DFT results

1. CrAl7 (Fm-3m): DFT (r2SCAN) wavelength (dip in reflectance) 720 nm, reflectance (dip in reflectance) 71 %
2. Ti8C3N4 (C2/m): DFT (r2SCAN) wavelength (dip in reflectance) 390 nm, reflectance (dip in reflectance) 37 %